Task: estimate the GGA-PBEsol result for cadmium orthosilicate (C2/m).
Answer: unit cell volume 151.7 Å³ and number of formula units Z 2

Q: What does GGA-PBE give for Co2AlO4 (Fd-3m)?
A: The unit cell volume (56 atoms) is 560.6 Å³.

Q: What does r2SCAN+U give for NaFe2F6 (C2)?
A: The unit cell volume (18 atoms) is 216.7 Å³ and the volume per atom is 12.04 Å³.

Task: estimate the r²SCAN result for Ca2PdAu3Ga2 (P3m1).
Answer: unit cell volume (8 atoms) 161.5 Å³

Task: estimate the HSE06+D3(BJ) result for W2ZrS5Te (P3m1).
Answer: unit cell volume 171.1 Å³ and number of formula units Z 1

Task: estimate the r²SCAN result for LuHfTaO6 (P2/c).
Answer: unit cell volume (Z = 4) 445.3 Å³

Q: What does GGA-PBEsol give for Mg3Cd5O8 (Pm)?
A: The unit cell volume is 233.1 Å³, the number of formula units Z is 1 and the volume per atom is 14.57 Å³.

Q: What does GGA-PBEsol give for Cs3MoO3H3 (R3)?
A: The unit cell volume (hexagonal axes) is 587.2 Å³ and the number of formula units Z is 3.

Q: What does PET-OMat-S (machine-learned potential) give for Fe5W3 (R32)?
A: The unit cell volume (hexagonal axes) is 311.3 Å³, the number of formula units Z is 3 and the volume per atom is 12.97 Å³.

Q: What does PET-MAD-S 1.6 (machine-learned potential) give for TaRh2Al (P4/mmm)?
A: The unit cell volume (Z = 1) is 58.06 Å³.

Task: estimate the MACE-MPA-0 (machine-learned potential) result for NaAuCu2Hg2I8 (F222).
Answer: unit cell volume (56 atoms) 2183 Å³

Task: estimate the MS-B86bl result for LaScHfPt2 (F222).
Answer: unit cell volume 454.8 Å³ and number of formula units Z 4

Task: estimate the MACE-MPA-0 (machine-learned potential) result for Ba2TiSnO6 (P4/mmm).
Answer: unit cell volume 138.4 Å³ and number of atoms in the cell 10

Q: What does r2SCAN+rVV10 give for Cr4AgZnO8 (F-43m)?
A: The unit cell volume (56 atoms) is 599.5 Å³.

Task: estimate the r²SCAN result for ordered Ba0.75Ca0.25Te (Cmmm).
Answer: unit cell volume (16 atoms) 658.8 Å³ and volume per atom 41.17 Å³

Q: What does MACE-MPA-0 (machine-learned potential) give for Ba3PbSn2O9 (P-3m1)?
A: The unit cell volume (15 atoms) is 228.6 Å³ and the volume per atom is 15.24 Å³.

Q: What does rev-vdW-DF2 give for 1T-RhTe2 (P-3m1)?
A: The unit cell volume is 72.44 Å³ and the number of atoms in the cell is 3.

Q: What does DFT-LDA give for chromium disilicide (P6422)?
A: The unit cell volume is 101.4 Å³, the number of formula units Z is 3 and the volume per atom is 11.27 Å³.

Task: estimate the HSE result for CaHfNi2 (P4/mmm).
Answer: unit cell volume (Z = 1) 72.80 Å³

Q: What does r2SCAN+rVV10 give for PbMg2F6 (P-31m)?
A: The unit cell volume (9 atoms) is 123.7 Å³.

Task: estimate the r2SCAN+rVV10 result for Cd2SiS4 (I-4).
Answer: unit cell volume 317.1 Å³, number of formula units Z 2 and volume per atom 22.65 Å³

Q: What does r²SCAN give for Zr3RhAl3Ge2 (P-62m)?
A: The unit cell volume (Z = 1) is 155.5 Å³.

Task: estimate the PET-OMat-S (machine-learned potential) result for AgCdN (P63/mmc).
Answer: unit cell volume (6 atoms) 99.06 Å³

Task: estimate the r²SCAN result for TiWC2 (I41/amd).
Answer: unit cell volume 162.2 Å³, number of formula units Z 4 and volume per atom 10.14 Å³

Task: estimate the GFN1-xTB (tight binding) result for α-titanium.
Answer: unit cell volume (2 atoms) 36.45 Å³

Task: estimate the CHGNet 0.3.0 (machine-learned potential) result for Ti3Si (P42/n).
Answer: unit cell volume (32 atoms) 522.5 Å³ and volume per atom 16.33 Å³

Task: estimate the r²SCAN result for Ta4Ge3Sn (Pm).
Answer: unit cell volume 152.3 Å³ and number of formula units Z 1

Q: What does r²SCAN give for Fr2CdTe2 (Ibam)?
A: The unit cell volume is 966.1 Å³, the number of formula units Z is 4 and the volume per atom is 48.31 Å³.

Q: What does r²SCAN give for orthorhombic antimony trioxide (Pccn)?
A: The unit cell volume is 335.6 Å³ and the number of formula units Z is 4.

Q: What does DFT-LDA give for Ti2Pt2In (P4/mbm)?
A: The unit cell volume is 163.4 Å³ and the number of formula units Z is 2.

Task: estimate the r²SCAN result for MnIn8Ga7Al16O48 (C2).
Answer: unit cell volume 1850 Å³, number of atoms in the cell 160 and volume per atom 11.56 Å³

Q: What does MACE-MPA-0 (machine-learned potential) give for PtLi7 (Fm-3m)?
A: The unit cell volume (Z = 4) is 508.8 Å³ and the volume per atom is 15.90 Å³.